Simulation summary

Within PBEsol, quasi-harmonic to first order, at constant pressure, with the electrons' part, if any, TaNbSn (Cmcm) is found to have a heat capacity at constant pressure at 300 K by PBEsol of 73.2 J/(mol K).

Within PBEsol, quasi-harmonic to first order, at constant pressure, B2 MgTl (Pm-3m) is found to have a heat capacity at constant pressure at 300 K by PBEsol of 52.0 J/(mol K).

Within PBEsol, quasi-harmonic to first order, at constant pressure, with the electrons' part, if any, HoAs (holmium arsenide) (Fm-3m) is found to have a heat capacity at constant pressure at 300 K by PBEsol of 48.8 J/(mol K).

Y2AlGe2 (P4/mbm) was studied in PBEsol, quasi-harmonic to first order, at constant pressure, with the electrons' part, if any, where its heat capacity at constant pressure at 300 K by PBEsol equals 122.5 J/(mol K).

Within PBEsol, quasi-harmonic to first order, at constant pressure, with the electrons' part, if any, PaRhPb (F-43m) is found to have a heat capacity at constant pressure at 300 K by PBEsol of 76.2 J/(mol K).

PrLiBr2 (P6_3/mmc) was studied in PBEsol, quasi-harmonic to first order, at constant pressure, where its heat capacity at constant pressure at 300 K by PBEsol equals 102.0 J/(mol K).

SnBa3O (P6_3/m) was studied in PBEsol, quasi-harmonic to first order, at constant pressure, with the electrons' part, if any, where its heat capacity at constant pressure at 300 K by PBEsol equals 122.5 J/(mol K).

Within PBEsol, quasi-harmonic to first order, at constant pressure, NbOs3 (P63/mmc) is found to have a heat capacity at constant pressure at 300 K by PBEsol of 100.0 J/(mol K).

Within PBEsol, quasi-harmonic to first order, at constant pressure, ScNiAl2 (Cmcm) is found to have a heat capacity at constant pressure at 300 K by PBEsol of 92.0 J/(mol K).

When NaB3O5 (phase not stated) is measured, the heat capacity is 121.83 J/(mol K) (298.15 K). Within PBEsol, quasi-harmonic to first order, at constant pressure, NaB3O5 (sodium triborate) (Cc) is found to have a heat capacity at constant pressure at 300 K by PBEsol of 124.2 J/(mol K).

tetragonal perovskite NbSrO3 (I4/mcm) was studied in PBEsol, quasi-harmonic to first order, at constant pressure, where its heat capacity at constant pressure at 300 K by PBEsol equals 103.5 J/(mol K).

Experiment gives CuS (covellite, P63/mmc) a heat capacity of 47.82 J/(mol K) (298 K). Within PBEsol, quasi-harmonic to first order, at constant pressure, with the electrons' part, if any, CuS (F-43m) is found to have a heat capacity at constant pressure at 300 K by PBEsol of 46.4 J/(mol K).

PaRbO3 (Pm-3m) was studied in PBEsol, quasi-harmonic to first order, at constant pressure, where its heat capacity at constant pressure at 300 K by PBEsol equals 110.0 J/(mol K).

Within PBEsol, quasi-harmonic to first order, at constant pressure, with the electrons' part, if any, NbP2 (niobium diphosphide) (C2/m) is found to have a heat capacity at constant pressure at 300 K by PBEsol of 64.5 J/(mol K).

Within PBEsol, quasi-harmonic to first order, at constant pressure, with the electrons' part, if any, Ni2LaP2 (I4/mmm) is found to have a heat capacity at constant pressure at 300 K by PBEsol of 119.5 J/(mol K).

Measurements on CdSe (P63mc) find a heat capacity of 48.46 J/(mol K). Within PBEsol, quasi-harmonic to first order, at constant pressure, with the electrons' part, if any, zinc blende cadmium selenide (CdSe) is found to have a heat capacity at constant pressure at 300 K by PBEsol of 48.2 J/(mol K).